Calculated properties

CsVWO6 (space group P1) by a learned potential, harmonic, on a structure that the potential relaxed and DFT didn't => lowest optical phonon at Γ (negative if imaginary) by a learned potential 40 cm⁻¹, highest phonon at Γ without the LO shift by a learned potential 985 cm⁻¹, lowest phonon among the waves that double the cell (negative if imaginary) by a learned potential 33 cm⁻¹, most imaginary phonon (negative, or 0 if there is none) by a learned potential 0 cm⁻¹, top of the phonon spectrum by a learned potential 990 cm⁻¹, mean phonon frequency by a learned potential 374 cm⁻¹
Pb2HfTiO6 (space group I4mm) by hybrid DFT (HSE06) => calculated band gap 3.4 eV
YMgAl (space group R-3m) by DFT (PBEsol) => volume 22 Å³/atom
Pt3Ge (space group P4/mbm) by DFT (r2SCAN) => density 17.89 g/cm³, energy above competing phases 38 meV/atom, cohesive energy 5.51 eV/atom, states at Fermi level 0.17 per eV per atom
RbPdTlH2 (space group P-6m2) by r2SCAN+rVV10 => formation energy -0.2 eV/atom
Cu3Ni (space group P-6m2) by DFT (PBEsol) (remark: without LO-TO splitting) => highest zone-center phonon 278 cm-1
rock-salt cuprous bromide by DFT (r2SCAN) => Fröhlich coupling α of the holes 4.11, binding of the holes' large polaron 62.3 meV, mean energy of the longitudinal polar phonons 14 meV, electronic permittivity behind the polarons 6.90, static permittivity behind the polarons 77.6
NaAlSiO4 (space group I-4) by DFT (r2SCAN) => calculated band gap 5.6 eV